DFT results

## Ni3Pt7 (C2/m)
DFT-PBEsol results
mean spin polarisation of a current that phonons alone scatter: 27 %
largest spin polarisation along any direction of a current that phonons alone scatter: 34 %
size of the mean spin polarisation of a current that phonons alone scatter: 27 %
phonon-limited resistivity at 300 K along the best direction: 10.65 μΩ cm